At the DFT-r2SCAN level, TcSc2Na2O6 (space group C2/m) shows an average spin moment per Tc atom including induced moments of 3 Bohr magnetons.